First-principles data

- beta-Si3N4 (P63/m), Mg on Si's site next to interstitial H: DFT-HSE06 metastable transition level above valence band (-1/-2) 5.77 eV, metastable transition level below conduction band (-1/-2) 0.01 eV, metastable transition level above valence band (-2/-3) 3.58 eV, metastable transition level below conduction band (-2/-3) 2.19 eV
- baddeleyite-type HfO2, Si_Hf-Ba_Hf associate: DFT-HSE06 (remark: the host may rearrange around Ba_Hf–Si_Hf(0)) metastable transition level above valence band (0/-1) 1.96 eV, metastable transition level below conduction band (0/-1) 3.72 eV
- zircon (ZrSiO4), Y_Zr-P_Si associate: DFT-r2SCAN metastable transition level above valence band (0/-1) 5.28 eV, metastable transition level above valence band (-1/-2) 4.79 eV
- CaF2 (Fm-3m), Na on Ca's site next to Y on Ca's site: DFT-r2SCAN (remark: the host may rearrange around Na_Ca–Y_Ca(-2)) metastable transition level above valence band (-1/-2) 8.04 eV
- InGaZnO4 (P2/m), Mg on Zn's site next to a vacancy of O, an ordered alloy: DFT-HSE06 metastable transition level above valence band (+2/+1) 2.59 eV, metastable transition level below conduction band (+2/+1) 0.39 eV, metastable transition level above valence band (+1/0) 2.50 eV, metastable transition level below conduction band (+1/0) 0.48 eV
- α-quartz SiO2, Li_i-Al_Si associate: DFT-HSE06 (remark: some electrons of Al_Si–Li_i(-2) may be the host's own) metastable transition level above valence band (-1/-2) 7.07 eV, metastable transition level below conduction band (-1/-2) 0.71 eV
- cubic In2O3, Hf_In-C_O associate: DFT-r2SCAN (remark: C_O–Hf_In(+2) has rearranged away from the named sites) metastable transition level above valence band (+3/+2) 1.19 eV, metastable transition level above valence band (+2/+1) 1.82 eV
- zincblende ZnSe (F-43m, no. 216), V_Se-In_Zn associate: DFT-r2SCAN metastable transition level above valence band (+3/+2) -0.04 eV, metastable transition level above valence band (+2/+1) -0.10 eV, metastable transition level above valence band (+1/0) 1.69 eV, metastable transition level above valence band (0/-1) 1.53 eV
- alpha-Al2O3, O_i-Ge_Al associate: PBE0 metastable transition level above valence band (-1/-2) 6.42 eV, metastable transition level above valence band (-2/-3) 6.39 eV
- bixbyite Y2O3, N_O-Hf_Y associate: DFT-r2SCAN (remark: Hf_Y–N_O(+5) may not be converged) metastable transition level above valence band (+5/+4) 0.19 eV
- cubic BN (F-43m, no. 216), O_N: DFT-r2SCAN metastable transition level above valence band (+1/0) 4.78 eV, metastable transition level above valence band (0/-1) 4.87 eV
- ZrHfO4 (Pc, no. 7), Sr_Hf-Ga_Hf associate, atomically ordered alloy: DFT-HSE06 (remark: the host may rearrange around Ga_Hf–Sr_Hf(-1)) metastable transition level above valence band (-1/-2) 2.13 eV, metastable transition level below conduction band (-1/-2) 3.45 eV
- wurtzite GaN (P63mc, no. 186), O_N-F_N associate: DFT-HSE06 metastable transition level above valence band (+3/+2) 2.21 eV, metastable transition level below conduction band (+3/+2) 0.99 eV, metastable transition level above valence band (+2/+1) 1.87 eV, metastable transition level below conduction band (+2/+1) 1.33 eV
- CuAu-I ordered GaInAs2, V_As-S_As associate, atomically ordered alloy: DFT-r2SCAN metastable transition level above valence band (+1/0) 0.31 eV
- monoclinic ZrO2 (P21/c), Mg on Zr's site next to Sr on Zr's site: DFT-HSE06 (remark: the host may rearrange around Mg_Zr–Sr_Zr(0)) metastable transition level above valence band (0/-1) 1.16 eV, metastable transition level below conduction band (0/-1) 4.05 eV
- zircon-type HfSiO4, Si_Hf-B_Si associate: DFT-HSE06 metastable transition level above valence band (+1/0) 0.48 eV, metastable transition level below conduction band (+1/0) 6.76 eV